DFT results

## LaNdH2I4 in P-6m2
DFT-HSE06 results
remark: 4f levels left out
calculated least direct gap: 3.85 eV
calculated band gap with spin-orbit coupling: 3.63 eV
calculated least direct gap with spin-orbit coupling: 3.72 eV

## trigonal K<sub>2</sub>PtP<sub>2</sub>O<sub>8</sub> in P-3, trigonal
DFT-HSE06 results
calculated least direct gap: 4.15 eV
calculated band gap with spin-orbit coupling: 4.15 eV
calculated least direct gap with spin-orbit coupling: 4.15 eV

## orthorhombic WTlAsO<sub>6</sub> in Ima2, orthorhombic
DFT-HSE06 results
calculated least direct gap: 4.05 eV
calculated band gap with spin-orbit coupling: 3.67 eV
calculated least direct gap with spin-orbit coupling: 4.00 eV

## monoclinic Rh<sub>2</sub>SiSe<sub>5</sub> in C2/m, monoclinic
r2SCAN+rVV10 results
calculated least direct gap: 1.06 eV